DD-RSH-CAM predicts that antisite Al on the Ca sublattice (AlCa) in monoclinic Al₂Ca₃P₄ in C2/c, no. 15 (site 4e at 0 0.1 0.25) has a charge-state transition level (0/+1) referenced to the VBM of 1.37 eV, a charge-state transition level (0/+1) under the CBM of 0.75 eV, a charge-state transition level (−1/0) referenced to the VBM of 1.62 eV and a charge-state transition level (−1/0) under the CBM of 0.51 eV. r2SCAN gives hexagonal SnGa₂ in P6₃/mmc, no. 194 a density of states at the Fermi level with spin-orbit coupling of 0.41 per eV per atom. r2SCAN predicts that BaPd3Ge in Imma has a total magnetic moment per atom of 0.0 μB/atom. r2SCANh predicts that tetragonal Ga₂MgTe₄ in I4̄, no. 82 has a heat of formation of -0.6 eV per atom. r2SCAN predicts that the (0001) surface plane of trigonal ordered Hg₂TiTe₁.₅S₀.₅ in P3̄m1, no. 164 has a surface energy of 0.0 J/m². r2SCAN and HSE06 predicts that cubic Ru₆Ca₄O₁₉ in I23, no. 197 has a frequency of the strongest IR mode of 498 cm^-1, an absolute infrared intensity of the most intense band of 14009 km/mol, a ΣI_IR of 43199 km/mol and a highest polar LO phonon frequency of 708 cm^-1. r2SCAN+rVV10 gives orthorhombic LuK₃Sb₂ in Ibam, no. 72 (at 300 K) a cutoff frequency for 50% of the phonon heat transport of 23 cm^-1 and a cutoff frequency for 90% of the phonon heat transport of 80 cm^-1. r2SCAN+rVV10 with HSE06 band edges gives the AlAs(110)/BP(110) interface a valence-band offset (film minus the substrate) of -0.575 eV and a conduction-band offset (film minus the substrate) of -0.545 eV. r2SCAN gives monoclinic Cu₂BaCs₂H₆ in C2/m, no. 12 a b-axis hole mass mh,b of 1.2 m0, a hole effective mass at 18° from the normal to the ab plane of 6.1 m0 and a hole effective mass mh* at 18° from [100] of 8.5 m0. HSE06 gives Al on Ga's site next to S on O's site in beta-Ga2O3 in C2/m (remark: shallow levels aren't counted) a lowest stable charge state of 0 e. r2SCAN with HSE06 band edges gives the H interstitial (Hᵢ) in monoclinic ErNaO₂ in C2/c, no. 15 (in the growth that favours it most) a formation energy at the VBM for charge state +1 of -1.68 eV, a formation energy at the VBM for charge state 0 of 3.34 eV and a formation energy at the VBM for charge state -1 of 6.39 eV. r2SCAN with HSE06 band edges predicts that Li on Sr's site in BaSr3F8 in Pm-3m (in the growth that favours it most) has a ΔHf (EF = E_VBM + Eg/2) of -0.12 eV. r2SCAN+rVV10 predicts that amorphous Ge44Ga20Se36 (remark: a learned potential made the glass; this method failed its lab check; its conductivities tend to be low) has an Allen-Feldman thermal conductivity at 300 K of 0.271 W/m·K and a 300 K thermal diffusivity of 0.172 mm²/s. r2SCAN predicts that a self-trapped electron polaron in cubic boron monoarsenide (remark: no self-trapped carrier was found) has a polaron stabilization energy of 0.00 eV. r2SCAN gives LaSc2Pd9 in P4/mmm a bare plasma frequency ωpl of 3.87 eV, an rms electron group velocity at EF of 4.90 ×10⁵ m/s, a bulk resistivity × electron mean free path of 18.4 ×10⁻¹⁶ Ω m², a smallest intraband plasma frequency of 3.29 eV, a largest principal plasma frequency of 4.13 eV and a product of bulk resistivity and mean free path (ρ0λ) along the optimal axis of 16.8 ×10⁻¹⁶ Ω m². HSE06 gives rhombohedral Al₄Pt in R3̄m, no. 166 a frequency of the lowest Γ-point optical mode (negative values denote imaginary frequencies) of 89.06 cm^-1. PBEsol gives a substitutional Sc impurity at the Hf site (Sc(Hf)) in cubic Co₄VHf in F4̄3m, no. 216 (1 in 4) a mean density of states in a window of roughly ±0.4 eV centred on EF of 1.601 states/eV per atom, a spin polarisation of the electronic states near the Fermi level of -12.98 % and a maximum local spin moment of 0.424 Bohr magnetons. AM05 predicts that tetragonal Ir₃Hf₂Sc in P4/mmm, no. 123 has a V/N of 17 Å3/atom. r2SCAN predicts that orthorhombic RuScB₂ in Pnma, no. 62 has a 450 nm reflectance of 46 %, a 550 nm reflectance of 51 %, a 633 nm reflectance of 52 % and a 650 nm reflectance of 53 %. r2SCAN predicts that tetragonal ordered Sr₂Zn₀.₅Cd₀.₅Sn₂OS₆ in P4̄, no. 81 has a heat of formation of -1.4 eV per atom. r2SCAN+rVV10 with HSE06 band edges predicts that the RbCl(100)/HgCdTe₂(001) [zincblende (100)] interface has a valence-band offset (film minus the substrate) of -2.58 eV and a conduction-band offset (film minus the substrate) of 3.28 eV. r2SCAN predicts that cubic NbLaBa₂O₆ in Fm3̄m, no. 225 has a K/G of 2.88, a compressional wave velocity of 5.66 km s⁻¹, a S-wave velocity VS of 2.76 km s⁻¹, an average sound speed v_avg of 3.10 km s⁻¹, a Debye temperature (ΘD) of 363 K and a κL,min of 0.96 W/m·K. r2SCAN+rVV10 with HSE06 band edges predicts that a film of Nb₃Au(110) on LaSb₅O₁₂(101̄4) (remark: this method failed a lab check: a barrier's change between two metals on one substrate) has a Schottky barrier to the conduction band of 1.37 eV and a Schottky barrier to the valence band of 3.34 eV. r2SCAN gives Mg2AgGe2 in P4/mbm an Ag 4d orbital occupancy per atom of 9.8, an occupied Ag 4d band centre relative to EF of -5.35 eV, a Ge 4s orbital occupancy per atom of 1.7, an occupied Ge 4s band centre relative to EF of -8.77 eV, a Ge 4p orbital occupancy per atom of 3.7 and an occupied Ge 4p band centre relative to EF of -3.28 eV.